Simulation summary

According to r2SCAN meta-GGA, YB12 [Fm-3m] has an Y 4d orbital occupancy per atom of 1.9, a DOS-weighted average of E − EF over occupied Y 4d states of -4.56 eV, a B 2p orbital occupancy per atom of 2.3 and a DOS-weighted average of E − EF over occupied B 2p states of -5.12 eV.
At the r²SCAN+rVV10 level, monoclinic TlSrPSe4 [P21/m, monoclinic] shows a Tl 6s orbital occupancy per atom of 1.9, a centroid of the occupied Tl 6s PDOS (E_VBM = 0) of -4.06 eV, a Tl 6p orbital occupancy per atom of 1.0, a P 3p orbital occupancy per atom of 3.0, a Se 4p orbital occupancy per atom of 4.6 and a centroid of the occupied Se 4p PDOS (E_VBM = 0) of -1.86 eV.
According to r²SCAN+rVV10, C21H15F2NO [P21] has a N 2p orbital occupancy per atom of 3.5, a centroid of the occupied N 2p PDOS (E_VBM = 0) of -3.30 eV, a F 2p orbital occupancy per atom of 5.2 and a centroid of the occupied F 2p PDOS (E_VBM = 0) of -5.50 eV.
According to r2SCAN meta-GGA, tetragonal RaHg2F8 [I422, tetragonal] has a Hg 5d orbital occupancy per atom of 9.5, a centroid of the occupied Hg 5d PDOS (E_VBM = 0) of -5.17 eV, a F 2p orbital occupancy per atom of 5.6 and a centroid of the occupied F 2p PDOS (E_VBM = 0) of -2.27 eV.
At the r2SCAN meta-GGA level, orthorhombic LaPd3Al5 [Cmcm, orthorhombic] shows an Al 3p orbital occupancy per atom of 2.2 and a DOS-weighted average of E − EF over occupied Al 3p states of -3.44 eV.
At the r2SCAN meta-GGA level, tetragonal Sr2IrCu3Sn4 [P-4m2, tetragonal] shows an Ir 5d orbital occupancy per atom of 8.3, a DOS-weighted average of E − EF over occupied Ir 5d states of -2.44 eV, a Cu 3d orbital occupancy per atom of 9.8, a DOS-weighted average of E − EF over occupied Cu 3d states of -3.26 eV, a Sn 5s orbital occupancy per atom of 1.6 and a DOS-weighted average of E − EF over occupied Sn 5s states of -7.59 eV.
According to r2SCAN meta-GGA, YPt2Al2 [I4/mmm] has an Y 4d orbital occupancy per atom of 1.9, a DOS-weighted average of E − EF over occupied Y 4d states of -2.84 eV, a Pt 5d orbital occupancy per atom of 9.0, a DOS-weighted average of E − EF over occupied Pt 5d states of -4.08 eV, an Al 3p orbital occupancy per atom of 2.2 and a DOS-weighted average of E − EF over occupied Al 3p states of -4.08 eV.
According to r2SCAN meta-GGA, monoclinic Mn3CoAs4 [P2/m, monoclinic] has an As 4p orbital occupancy per atom of 3.9 and a DOS-weighted average of E − EF over occupied As 4p states of -3.75 eV.
At the r2SCAN meta-GGA level, monoclinic barium metatantalate [C2/m, monoclinic] shows a Ba 5p orbital occupancy per atom of 5.9, a centroid of the occupied Ba 5p PDOS (E_VBM = 0) of -9.79 eV, a Ta 5d orbital occupancy per atom of 2.4, a centroid of the occupied Ta 5d PDOS (E_VBM = 0) of -3.25 eV, an O 2p orbital occupancy per atom of 5.0 and a centroid of the occupied O 2p PDOS (E_VBM = 0) of -2.01 eV.
At the r2SCAN meta-GGA level, monoclinic Y6SiSe5 [C2/m, monoclinic] shows an Y 4d orbital occupancy per atom of 2.1, a Si 3p orbital occupancy per atom of 3.2, a DOS-weighted average of E − EF over occupied Si 3p states of -2.34 eV, a Se 4p orbital occupancy per atom of 4.6 and a DOS-weighted average of E − EF over occupied Se 4p states of -5.00 eV.
According to r²SCAN+rVV10, Rb2BaHgCl6 [P21/c] has a Cl 3p orbital occupancy per atom of 5.7 and a centroid of the occupied Cl 3p PDOS (E_VBM = 0) of -1.11 eV.
At the r²SCAN+rVV10 level, triclinic C30H24CoN4O8 [P-1, triclinic] shows a N 2p orbital occupancy per atom of 3.3, a centroid of the occupied N 2p PDOS (E_VBM = 0) of -5.91 eV, a H 1s orbital occupancy per atom of 0.6, a centroid of the occupied H 1s PDOS (E_VBM = 0) of -7.03 eV, a Co 3d orbital occupancy per atom of 7.2 and a centroid of the occupied Co 3d PDOS (E_VBM = 0) of -1.79 eV.
At the r2SCAN meta-GGA level, hexagonal Mg6AgAl2 [P-62m, hexagonal] shows an Ag 4d orbital occupancy per atom of 9.9, a DOS-weighted average of E − EF over occupied Ag 4d states of -5.66 eV, an Al 3p orbital occupancy per atom of 3.3 and a DOS-weighted average of E − EF over occupied Al 3p states of -2.67 eV.
At the r²SCAN+U level, monoclinic PbFeMo2O8 [C2/m, monoclinic] shows a Pb 6s orbital occupancy per atom of 1.9, a centroid of the occupied Pb 6s PDOS (E_VBM = 0) of -7.26 eV, a Pb 6p orbital occupancy per atom of 0.7, a centroid of the occupied Pb 6p PDOS (E_VBM = 0) of -5.22 eV, a Fe 3d orbital occupancy per atom of 6.1 and a centroid of the occupied Fe 3d PDOS (E_VBM = 0) of -3.52 eV.
At the r2SCAN meta-GGA level, tetragonal HfPdCuSi2 [I-4m2, tetragonal] shows a Hf 5d orbital occupancy per atom of 3.2, a DOS-weighted average of E − EF over occupied Hf 5d states of -2.89 eV, a Pd 4d orbital occupancy per atom of 9.3, a DOS-weighted average of E − EF over occupied Pd 4d states of -4.67 eV, a Cu 3d orbital occupancy per atom of 9.7 and a DOS-weighted average of E − EF over occupied Cu 3d states of -3.89 eV.
At the r2SCAN meta-GGA level, monoclinic Zr2MnGe2 [C2/m, monoclinic] shows a Ge 4p orbital occupancy per atom of 3.1 and a DOS-weighted average of E − EF over occupied Ge 4p states of -3.39 eV.
At the r²SCAN+rVV10 level, triclinic C10H6CrO5 [P-1, triclinic] shows an O 2p orbital occupancy per atom of 4.5 and a centroid of the occupied O 2p PDOS (E_VBM = 0) of -5.54 eV.
According to r2SCAN meta-GGA, trigonal La6Al2GeS14 [P3, trigonal] has a La 5d orbital occupancy per atom of 1.7, a La 4f orbital occupancy per atom of 0.2, a centroid of the occupied La 4f PDOS (E_VBM = 0) of -1.44 eV, an Al 3p orbital occupancy per atom of 1.7, a Ge 4s orbital occupancy per atom of 1.2 and a centroid of the occupied Ge 4s PDOS (E_VBM = 0) of -10.09 eV.
According to r²SCAN+U, ZnFe3O(PO4)3 [P21/m] has a Zn 3d orbital occupancy per atom of 10, a centroid of the occupied Zn 3d PDOS (E_VBM = 0) of -4.98 eV, a Fe 3d orbital occupancy per atom of 5.6, a centroid of the occupied Fe 3d PDOS (E_VBM = 0) of -5.87 eV, a P 3p orbital occupancy per atom of 1.0 and a centroid of the occupied P 3p PDOS (E_VBM = 0) of -5.53 eV.
At the r2SCAN meta-GGA level, rhombohedral Ba3SrY2Sb2O12 [R3, rhombohedral] shows a Ba 5p orbital occupancy per atom of 5.9, a centroid of the occupied Ba 5p PDOS (E_VBM = 0) of -10.46 eV, an Y 4d orbital occupancy per atom of 1.4, a centroid of the occupied Y 4d PDOS (E_VBM = 0) of -2.35 eV, a Sb 5s orbital occupancy per atom of 0.7 and a centroid of the occupied Sb 5s PDOS (E_VBM = 0) of -7.16 eV.
According to r²SCAN+rVV10, monoclinic Tl3PaPu2Se6 [C2/m, monoclinic] has a Tl 6s orbital occupancy per atom of 1.9, a DOS-weighted average of E − EF over occupied Tl 6s states of -5.85 eV, a Tl 6p orbital occupancy per atom of 0.9, a Pa 6d orbital occupancy per atom of 2.4, a Pa 5f orbital occupancy per atom of 1.8 and a DOS-weighted average of E − EF over occupied Pa 5f states of -1.30 eV.
According to r2SCAN meta-GGA, tetragonal ScCu4 [I4/m, tetragonal] has a Sc 3d orbital occupancy per atom of 2.1, a DOS-weighted average of E − EF over occupied Sc 3d states of -2.44 eV, a Cu 3d orbital occupancy per atom of 9.7 and a DOS-weighted average of E − EF over occupied Cu 3d states of -3.21 eV.
At the r2SCAN meta-GGA level, monoclinic Ba2Ag2In3 [C2/m, monoclinic] shows an In 5p orbital occupancy per atom of 2.6 and a DOS-weighted average of E − EF over occupied In 5p states of -2.25 eV.
At the r²SCAN+U level, orthorhombic RaNiF4 [Cmc21, orthorhombic] shows a Ni 3d orbital occupancy per atom of 8.1, a centroid of the occupied Ni 3d PDOS (E_VBM = 0) of -1.58 eV, a F 2p orbital occupancy per atom of 5.8 and a centroid of the occupied F 2p PDOS (E_VBM = 0) of -2.46 eV.
According to r2SCAN meta-GGA, tetragonal Ba2MgIn3Sn4 [P-4m2, tetragonal] has a Ba 5p orbital occupancy per atom of 6.0, a DOS-weighted average of E − EF over occupied Ba 5p states of -14.71 eV, an In 5s orbital occupancy per atom of 1.2, a DOS-weighted average of E − EF over occupied In 5s states of -6.08 eV, an In 5p orbital occupancy per atom of 2.2 and a DOS-weighted average of E − EF over occupied In 5p states of -3.70 eV.
According to r²SCAN+rVV10, trigonal BaCaCdBr6 [P-31c, trigonal] has a Ba 5p orbital occupancy per atom of 6.0, a centroid of the occupied Ba 5p PDOS (E_VBM = 0) of -11.11 eV, a Cd 4d orbital occupancy per atom of 10, a centroid of the occupied Cd 4d PDOS (E_VBM = 0) of -6.73 eV, a Br 4p orbital occupancy per atom of 5.7 and a centroid of the occupied Br 4p PDOS (E_VBM = 0) of -0.98 eV.
According to r²SCAN+rVV10, orthorhombic Au2SnBi [Pmmn, orthorhombic] has a Bi 6s orbital occupancy per atom of 1.9, a DOS-weighted average of E − EF over occupied Bi 6s states of -11.03 eV, a Bi 6p orbital occupancy per atom of 3.2 and a DOS-weighted average of E − EF over occupied Bi 6p states of -3.25 eV.
According to r2SCAN meta-GGA, monoclinic La5Ga2Sn5 [C2/m, monoclinic] has a Ga 4p orbital occupancy per atom of 2.1, a DOS-weighted average of E − EF over occupied Ga 4p states of -2.77 eV, a Sn 5s orbital occupancy per atom of 1.3, a DOS-weighted average of E − EF over occupied Sn 5s states of -7.23 eV, a Sn 5p orbital occupancy per atom of 2.7 and a DOS-weighted average of E − EF over occupied Sn 5p states of -2.04 eV.
At the r2SCAN meta-GGA level, orthorhombic Tb2SnS5 [Pbam, orthorhombic] shows a Tb 5d orbital occupancy per atom of 1.8, a Sn 5s orbital occupancy per atom of 1.2, a centroid of the occupied Sn 5s PDOS (E_VBM = 0) of -8.21 eV, a Sn 5p orbital occupancy per atom of 1.9, a S 3p orbital occupancy per atom of 4.7 and a centroid of the occupied S 3p PDOS (E_VBM = 0) of -2.63 eV.
At the r2SCAN meta-GGA level, rhombohedral K2PtTe3O12 [R-3m, rhombohedral] shows a K 3p orbital occupancy per atom of 6.0, a centroid of the occupied K 3p PDOS (E_VBM = 0) of -12.25 eV, a Pt 5d orbital occupancy per atom of 7.5, a centroid of the occupied Pt 5d PDOS (E_VBM = 0) of -3.66 eV, a Te 5s orbital occupancy per atom of 0.7 and a centroid of the occupied Te 5s PDOS (E_VBM = 0) of -10.73 eV.
At the r2SCAN meta-GGA level, orthorhombic NbNi2B2 [Cmc21, orthorhombic] shows a Nb 4d orbital occupancy per atom of 4.1, a DOS-weighted average of E − EF over occupied Nb 4d states of -3.14 eV, a Ni 3d orbital occupancy per atom of 8.7, a DOS-weighted average of E − EF over occupied Ni 3d states of -2.73 eV, a B 2p orbital occupancy per atom of 2.7 and a DOS-weighted average of E − EF over occupied B 2p states of -4.47 eV.
According to r²SCAN+rVV10, rhombohedral Li4CuI5 [R3m, rhombohedral] has a Cu 3d orbital occupancy per atom of 9.9, a centroid of the occupied Cu 3d PDOS (E_VBM = 0) of -1.19 eV, an I 5p orbital occupancy per atom of 5.6 and a centroid of the occupied I 5p PDOS (E_VBM = 0) of -2.96 eV.